{"formula": "ZnWO4", "sg": "P2/c", "case": "(011) surface, ending in O over Zn", "xc": "r2SCAN", "surface energy γ [J m⁻²]": 0.85}
{"formula": "BaGdSb(001)", "sg": "I4/mmm", "xc": "r2SCAN", "surface energy γ [J m⁻²]": 0.27}
{"formula": "PdNi2Al3(101)", "sg": "P4/mmm", "case": "5.5-Å-thick slab", "xc": "optB86b-vdW", "remark": "doubtful: it includes the strain energy of another functional's geometry", "surface energy γ [J m⁻²]": 2.14}
{"formula": "CoRu", "sg": "Pmma", "case": "(011) surface", "xc": "r2SCAN", "surface energy γ [J m⁻²]": 2.41}